First-principles data

Al3 Ga4 N1 P6 (R3m, No. 160) by MACE-MPA-0 (machine-learned potential) → unit cell volume (hexagonal axes) 812.5 Å³, number of atoms in the cell 42
K2 Mg1 Se4 Si1 (I-42m, No. 121) by HSE06 → conventional cell volume 505.0 Å³, number of atoms in the cell 16
C16H4N4Cl4 (P-1, No. 2) by r2SCAN+rVV10 → conventional cell volume (28 atoms) 343.6 Å³
Cu1 In1 Se2 (Amm2, No. 38) by PBEsol → unit cell volume 798.4 Å³, number of formula units Z 8
Ge1 Pd1 S2 Te1 (C2/m, No. 12) by rev-vdW-DF2 → cell volume (Z = 4) 483.0 Å³, volume per atom 24.15 Å³
B2 C2 Sr1 (I4/mcm, No. 140) by r2SCAN → unit-cell volume 237.8 Å³, number of atoms in the cell 20
SnGe (P63mc) by r2SCAN → unit cell volume 114.9 Å³, number of formula units Z 2
NiPdSi2O8 (Imm2) by PET-MAD-S 1.6 (machine-learned potential) → volume of the conventional unit cell (24 atoms) 209.0 Å³